Computed values

compound; space group; method; remark; result
rocksalt SrTe; Fm-3m; DFT (PBE); -; "unit cell volume 303.6 Å³; number of atoms in the cell 8"
Mg-Pb-Bi compound MgPbBi2; P4/mmm; DFT-LDA; -; "unit cell volume 111.0 Å³; number of atoms in the cell 4"
B2 RuAl; -; PET-OMat-S (machine-learned potential); -; "unit cell volume 27.14 Å³; number of atoms in the cell 2; volume per atom 13.57 Å³"
cesium lithium chromium oxide (CsLiCrO4); F-43m; PET-OMAD-S (machine-learned potential); -; unit cell volume (28 atoms) 532.4 Å³
cesium gold titanium selenide (CsAuTiSe3); Cmcm; r²SCAN+rVV10; -; "unit cell volume 627.8 Å³; number of formula units Z 4; volume per atom 26.16 Å³"
Ni7B; Pnma; DFT (r2SCAN); -; unit cell volume (32 atoms) 317.8 Å³
Sr2As2Te; I4/mmm; DFT (PBE); -; "unit cell volume 292.5 Å³; number of formula units Z 2"
nickel phosphide (Ni3P2); P-4m2; hybrid DFT (HSE06); -; "unit cell volume 59.29 Å³; number of formula units Z 1"
HfPTe; Immm; DFT (r2SCAN); -; "unit cell volume 271.9 Å³; number of formula units Z 4"
Sc7In3S12; P-1; DFT (PBEsol); -; "unit cell volume 462.4 Å³; number of atoms in the cell 22"
Mn6MgSe5Te2; R3m; MACE-MPA-0 (machine-learned potential); not the ground state; "unit cell volume (hexagonal axes, Z = 3) 1201 Å³; volume per atom 28.59 Å³"
titanium boride (TiB); Pnma; MACE-MPA-0 (machine-learned potential); -; "unit cell volume 83.81 Å³; number of formula units Z 4"